First-principles data

Compound & Symmetry & Functional & Result \\
\hline
ordered Ba0.5Sr0.5RuO3 & Fm-3m, no. 225 & PBEsol & unit cell volume 491.2 Å³; number of atoms in the cell 40; volume per atom 12.28 Å³ \\
CuPdZnGa & F-43m, no. 216 & r²SCAN+rVV10 & unit cell volume (Z = 4) 214.2 Å³ \\
LaBiO2I2 & Pmma, no. 51 & r²SCAN+D4 & unit cell volume (Z = 2) 310.8 Å³; volume per atom 25.90 Å³ \\
TaTiSi2C4 & P3m1 & PBEsol & unit cell volume (Z = 1) 95.25 Å³ \\
ordered AgIn0.5Ga0.5O2 & C2/m, no. 12 & r2SCAN & unit cell volume 213.3 Å³; number of atoms in the cell 16 \\
ScVAlAs & Pmn2_1, no. 31 & PET-OMAD-S (machine-learned potential) & unit cell volume (Z = 2) 130.1 Å³; volume per atom 16.26 Å³ \\
Ta3Co5B2 & P4/mbm, no. 127 & PBE & unit cell volume 229.2 Å³; number of atoms in the cell 20 \\
BeCdGe2As4 & I-4 & r2SCAN & unit cell volume (Z = 2) 358.9 Å³; volume per atom 22.43 Å³ \\
PbFe2TiO6 & R3 & PBEsol & unit cell volume (hexagonal axes, 30 atoms) 337.7 Å³; volume per atom 11.26 Å³ \\
ZrSe2 & R-3m & r²SCAN+D3(BJ) & unit cell volume (hexagonal axes, 9 atoms) 236.0 Å³ \\
LiTlBr2 & Cmcm & r2SCAN & unit cell volume (16 atoms) 479.4 Å³ \\
ZrPdNi2Si4 & Pm, no. 6 & r2SCAN & unit cell volume (Z = 2) 228.3 Å³; volume per atom 14.27 Å³ \\
KLi2Bi & Pmmn, no. 59 & HSE06 & unit cell volume (8 atoms) 231.7 Å³ \\
K4CrS4 & P42/nmc & r²SCAN+rVV10 & unit cell volume (18 atoms) 508.9 Å³ \\
Ni2Cu2In3Sn & Pmm2 & r2SCAN & unit cell volume (Z = 1) 134.7 Å³ \\
ZnO & I4/m, no. 87 & SevenNet-0 (machine-learned potential) & unit cell volume (Z = 8) 236.2 Å³ \\